Calculated properties

Fe6IrAl (C2/m); HSE06 hybrid DFT; unit cell volume (16 atoms) 206.2 Å³; volume per atom 12.89 Å³
ZrPt2Mg (P42/mmc); DFT (PBEsol); unit cell volume 273.6 Å³; number of atoms in the cell 16
Ta$_{3}$Sn (Pm$\bar{3}$n, No. 223); DFT (PBEsol); unit cell volume 145.7 Å³; number of formula units Z 2
W$_{6}$B$_{4}$C (Pbam, No. 55); r2SCAN meta-GGA; volume of the conventional unit cell 240.9 Å³; number of formula units Z 2
AlNbO$_{4}$ (Pnc2, No. 30); MACE-MPA-0 (machine-learned potential); unit cell volume 126.1 Å³; number of formula units Z 2; volume per atom 10.51 Å³
Ba$_{3}$CuZnSb$_{3}$ (Amm2, No. 38); r2SCAN meta-GGA; cell volume V 541.3 Å³; number of formula units Z 2
V$_{2}$MoSe$_{6}$ (P4$_{2}$/mnm, No. 136); DFT (PBEsol); volume of the conventional unit cell (Z = 2) 360.5 Å³
Ta$_{5}$C$_{4}$S$_{2}$ (R$\bar{3}$m, No. 166); r²SCAN+D4; volume of the unit cell (hexagonal axes) 436.3 Å³; number of formula units Z 3
Rb$_{3}$YF$_{6}$ (Fm$\bar{3}$m, No. 225); r2SCAN meta-GGA; volume of the unit cell (40 atoms) 875.2 Å³; volume per atom 21.88 Å³
RbTaSCl$_{4}$ (C2, No. 5); DFT-LDA; unit-cell volume (14 atoms) 342.9 Å³; volume per atom 24.49 Å³
RhCu$_{11}$ (C2/m, No. 12); r2SCAN meta-GGA; cell volume V 280.3 Å³; number of atoms in the cell 24
Ni2P (P-62m); vdW-DF-cx; unit cell volume (9 atoms) 97.92 Å³; volume per atom 10.88 Å³
zinc-blende HfC (F$\bar{4}$3m, No. 216); DFT (PBEsol) (remark: doubtful); cell volume V 125.7 Å³; number of atoms in the cell 8; volume per atom 15.72 Å³
Cu$_{3}$TaSe$_{3}$S (R3m, No. 160); DFT (PBE); volume of the conventional unit cell (hexagonal axes, 24 atoms) 554.5 Å³
half-Heusler LuNiBi; DFT (PBE); unit cell volume (Z = 4) 267.0 Å³; volume per atom 22.25 Å³
In3Ga3PAs5 (Pmm2); r²SCAN+SOC; volume of the conventional unit cell 300.7 Å³; number of formula units Z 1
SrCo$_{2}$GeP (Cm, No. 8); MACE-MPA-0 (machine-learned potential); volume of the conventional unit cell 518.6 Å³; number of formula units Z 6
LaFe$_{4}$Si$_{2}$ (Pnnm, No. 58); DFT (PBE); unit cell volume 422.5 Å³; number of formula units Z 4
VCoSi (R$\bar{3}$m, No. 166); SevenNet-0 (machine-learned potential); unit cell volume (hexagonal axes, 18 atoms) 246.7 Å³
In$_{2}$S (P$\bar{3}$m1, No. 164); r2SCAN meta-GGA; unit cell volume 76.42 Å³; number of formula units Z 1
Sc4AlN5 (I4/m); r2SCAN meta-GGA; unit-cell volume 217.8 Å³; number of atoms in the cell 20; volume per atom 10.89 Å³
Ca$_{2}$AsVO$_{6}$ (Cmc2$_{1}$, No. 36); PBE+U; volume of the unit cell 544.8 Å³; number of formula units Z 4; volume per atom 13.62 Å³
RbMnSb (P4/nmm, No. 129); DFT-LDA; volume of the unit cell 165.8 Å³; number of formula units Z 2
CaAuZn$_{2}$Ga (Fmm2, No. 42); r2SCAN meta-GGA; volume of the conventional unit cell (20 atoms) 388.8 Å³